Experiment gives MgI2 (P-3m1) a formation enthalpy of -364 kJ/mol (trigonal).
Q: What does OFR2 give for CdI2-type MgI2?
A: The ΔE_f is -1.1 eV atom⁻¹.

Task: estimate the PET-MAD-S 1.6+D3(BJ) (machine-learned potential) result for Ba1 Ca2 P2 (P-3m1).
Answer: ΔE_f -1.4 eV atom⁻¹

Task: estimate the r2SCAN result for Ge1 Zr1 (Fm-3m).
Answer: ΔE_f -0.9 eV atom⁻¹

Task: estimate the r2SCAN result for Al6 Ni1 Zn2 (P-62m).
Answer: ΔE_f -0.1 eV atom⁻¹

Task: estimate the r2SCAN result for Pm3Sm5N8 (R-3m).
Answer: ΔE_f -1.7 eV atom⁻¹

Task: estimate the r2SCAN result for CaPd4As2 (P42/mnm).
Answer: ΔE_f -0.7 eV atom⁻¹

Task: estimate the r2SCAN result for S8 Sc6 Ti1 (Fm-3m).
Answer: ΔE_f -2.1 eV atom⁻¹

Task: estimate the r2SCAN result for Co4 Ge1 N1 (C2/c).
Answer: ΔE_f 0.1 eV atom⁻¹

Q: What does r2SCAN give for YFeB14 (Imma)?
A: The ΔE_f is -0.2 eV atom⁻¹.

Q: What does r²SCAN+rVV10 give for Cl8 K1 Np1 Sr2 (Pmmm)?
A: The ΔE_f is -2.7 eV atom⁻¹.

Q: What does r²SCAN+rVV10 give for C1 La1 Y1 (P3m1)?
A: The ΔE_f is -0.3 eV atom⁻¹.

Q: What does r2SCAN give for In1 Pd5 Sc4 (P4/mmm)?
A: The ΔE_f is -0.9 eV atom⁻¹.

Q: What does r2SCAN give for Ni7 V1 (P-6m2)?
A: The ΔE_f is 0.0 eV atom⁻¹.

Task: estimate the BEEF-vdW result for hexagonal YSi2.
Answer: ΔE_f -0.5 eV atom⁻¹

Task: estimate the r2SCAN result for Ga2 Gd3 Ni6 (Im-3m).
Answer: ΔE_f -0.5 eV atom⁻¹

Q: What does r2SCAN give for Sb1 Zr5 (Cmmm)?
A: The ΔE_f is -0.3 eV atom⁻¹.

Q: What does HSE06 give for Pd1 Pt1 Si2 (Pmn21)?
A: The ΔE_f is -0.7 eV atom⁻¹.

Q: What does r²SCAN+rVV10 give for Al1 Co6 Ga5 (Cmmm) (remark: doubtful: it includes the strain energy of another functional's geometry)?
A: The ΔE_f is -0.3 eV atom⁻¹.

Q: What does r²SCAN+rVV10 give for Pb2ZnCl6 (C2/c)?
A: The ΔE_f is -1.4 eV atom⁻¹.

Task: estimate the MACE-MPA-0 (machine-learned potential) result for TaAu (P4/mmm) (3 + 3 superlattice).
Answer: ΔE_f -0.1 eV atom⁻¹

Task: estimate the r2SCAN result for Ba1 C2 O6 Tl2 (R-3m).
Answer: ΔE_f -1.7 eV atom⁻¹

Q: What does LAK give for La1 Pd2 Rh1 Sn3 Y2 (Amm2)?
A: The ΔE_f is -0.9 eV atom⁻¹.

Q: What does r2SCAN give for Ca3Ni7B2 (R-3m)?
A: The ΔE_f is -0.3 eV atom⁻¹.

Q: What does r2SCAN give for Mg6 O8 Si1 (Fm-3m)?
A: The ΔE_f is -3.0 eV atom⁻¹.